Computed values

We ran DFT-r2SCAN on Au$_{17}$Sc$_{2}$ in #166 and found that its distance to the convex hull is 195 meV atom⁻¹, its cohesive energy (E$_{coh}$) is 3.60 eV/atom, its density of states at the Fermi energy is 0.39 per eV per atom, its band value of the electronic specific heat coefficient is 17.5 mJ/(mol K²), its density ρ is 15.5 g/cm³ and its ΔH$_{f}$ (incl. SOC) is -0.119 eV/atom. When YLa$_{2}$Ba$_{3}$Te$_{6}$ in #12 is calculated with r2SCAN+rVV10, the distance to the convex hull is 31 meV atom⁻¹, the cohesive energy (E$_{coh}$) is 4.78 eV/atom, the density of states at the Fermi energy is 0.50 per eV per atom, the band value of the electronic specific heat coefficient is 14.2 mJ/(mol K²), the density ρ is 5.82 g/cm³ and the ΔH$_{f}$ (incl. SOC) is -1.896 eV/atom. We ran DFT-r2SCAN on Al$_{3}$Cu$_{2}$Rh in #164 and found that its distance to the convex hull is 22 meV atom⁻¹, its cohesive energy (E$_{coh}$) is 4.56 eV/atom, its density of states at the Fermi energy is 0.21 per eV per atom, its band value of the electronic specific heat coefficient is 3.00 mJ/(mol K²) and its density ρ is 6.60 g/cm³. We ran DFT-r2SCAN on AgZn8 in I4/mmm and found that its distance to the convex hull is 45 meV atom⁻¹, its cohesive energy (E$_{coh}$) is 1.60 eV/atom, its density of states at the Fermi energy is 0.30 per eV per atom, its band value of the electronic specific heat coefficient is 6.30 mJ/(mol K²) and its density ρ is 8.01 g/cm³. When Ir$_{6}$MnTi in #123 is calculated with DFT-r2SCAN, the distance to the convex hull is 20 meV atom⁻¹, the cohesive energy (E$_{coh}$) is 6.83 eV/atom, the density of states at the Fermi energy is 0.80 per eV per atom, the band value of the electronic specific heat coefficient is 15.04 mJ/(mol K²), the density ρ is 18.46 g/cm³ and the ΔH$_{f}$ (incl. SOC) is -0.499 eV/atom. We ran DFT-r2SCAN on Ca2Eu2P2O in I4/mmm and found that its distance to the convex hull is 0.0 meV atom⁻¹, its cohesive energy (E$_{coh}$) is 4.50 eV/atom, its density of states at the Fermi energy is 0.12 per eV per atom, its band value of the electronic specific heat coefficient is 1.96 mJ/(mol K²) and its density ρ is 4.84 g/cm³. When AlPtPd$_{2}$ in #140 is calculated with DFT-r2SCAN, the distance to the convex hull is 10 meV atom⁻¹, the cohesive energy (E$_{coh}$) is 5.05 eV/atom, the density of states at the Fermi energy is 0.56 per eV per atom, the band value of the electronic specific heat coefficient is 5.28 mJ/(mol K²), the density ρ is 12.4 g/cm³ and the ΔH$_{f}$ (incl. SOC) is -0.665 eV/atom. We ran DFT-r2SCAN on Sn$_{3}$Pd$_{12}$Hf in #123 and found that its distance to the convex hull is 0.0 meV atom⁻¹, its cohesive energy (E$_{coh}$) is 4.69 eV/atom, its density of states at the Fermi energy is 0.20 per eV per atom, its band value of the electronic specific heat coefficient is 7.5 mJ/(mol K²), its density ρ is 11.78 g/cm³ and its ΔH$_{f}$ (incl. SOC) is -0.598 eV/atom. We ran DFT-r2SCAN on Ti2Rh5Ge in Pbam and found that its distance to the convex hull is 0.0 meV atom⁻¹, its cohesive energy (E$_{coh}$) is 5.90 eV/atom, its density of states at the Fermi energy is 0.42 per eV per atom, its band value of the electronic specific heat coefficient is 8.00 mJ/(mol K²) and its density ρ is 10.15 g/cm³. When Co2NbSn in Fm-3m is calculated with DFT-r2SCAN, the distance to the convex hull is 95 meV atom⁻¹, the cohesive energy (E$_{coh}$) is 4.92 eV/atom, the density of states at the Fermi energy is 0.35 per eV per atom, the band value of the electronic specific heat coefficient is 3.28 mJ/(mol K²), the density ρ is 9.36 g/cm³ and the ΔH$_{f}$ (incl. SOC) is -0.128 eV/atom. In experiments on Co2NbSn (Fm-3m), the density is 9.43 g/cm³ (AlCu2Mn type, X-ray density). When GaZn$_{2}$Ni$_{5}$B$_{2}$ in #127 is calculated with DFT-r2SCAN, the distance to the convex hull is 50 meV atom⁻¹, the cohesive energy (E$_{coh}$) is 4.41 eV/atom, the density of states at the Fermi energy is 0.40 per eV per atom, the band value of the electronic specific heat coefficient is 9.4 mJ/(mol K²) and the density ρ is 8.21 g/cm³. We ran DFT-r2SCAN on Al$_{4}$Fe$_{3}$Mn$_{2}$ in #164 and found that its distance to the convex hull is 49 meV atom⁻¹, its cohesive energy (E$_{coh}$) is 4.10 eV/atom, its density of states at the Fermi energy is 0.50 per eV per atom, its band value of the electronic specific heat coefficient is 10.71 mJ/(mol K²) and its density ρ is 5.44 g/cm³. When InY$_{3}$P in #62 is calculated with r2SCAN+rVV10, the distance to the convex hull is 20 meV atom⁻¹, the cohesive energy (E$_{coh}$) is 4.88 eV/atom, the density of states at the Fermi energy is 0.57 per eV per atom, the band value of the electronic specific heat coefficient is 6.70 mJ/(mol K²) and the density ρ is 5.10 g/cm³. When Bi3OTe3 in P63/m is calculated with r2SCAN+rVV10, the distance to the convex hull is 133 meV atom⁻¹, the cohesive energy (E$_{coh}$) is 2.96 eV/atom, the density of states at the Fermi energy is 0.17 per eV per atom, the band value of the electronic specific heat coefficient is 2.80 mJ/(mol K²), the density ρ is 7.51 g/cm³ and the ΔH$_{f}$ (incl. SOC) is -0.321 eV/atom. We ran DFT-r2SCAN on PtNi$_{2}$Fe$_{5}$ in #139 and found that its distance to the convex hull is 29 meV atom⁻¹, its cohesive energy (E$_{coh}$) is 4.92 eV/atom, its density of states at the Fermi energy is 0.59 per eV per atom, its band value of the electronic specific heat coefficient is 11.12 mJ/(mol K²), its density ρ is 10.1 g/cm³ and its ΔH$_{f}$ (incl. SOC) is -0.131 eV/atom. We ran r2SCAN+rVV10 on La3P in Pnma and found that its distance to the convex hull is 31 meV atom⁻¹, its cohesive energy (E$_{coh}$) is 4.94 eV/atom, its density of states at the Fermi energy is 0.78 per eV per atom, its band value of the electronic specific heat coefficient is 7.36 mJ/(mol K²) and its density ρ is 6.35 g/cm³.